DFT results

1. intermetallic Y₃FePt₁₂ (P4/mmm, No. 123): DFT (r2SCAN) mean Bader charge (Y) 1.80 e, mean Bader charge (Fe) 1.06 e, mean Bader charge (Pt) -0.54 e
2. Ge1 O5 Sr3 (I4cm, No. 108), (111) surface plane: DFT (r2SCAN) surface energy 1.05 J/m²
3. Sb4 Si1 Te7 (P3̄m1, No. 164): HSE06+SOC undoped conductivity over relaxation time (a, 600 K) 1.1 ×10¹⁸ per Ω m s
4. Cs3MnBr5 (I4/mcm): r²SCAN+U+rVV10 rms displacement along one axis at 298 K (Cs) 0.174 Å, rms displacement along one axis at 298 K (Mn) 0.159 Å, rms displacement along one axis at 298 K (Br) 0.187 Å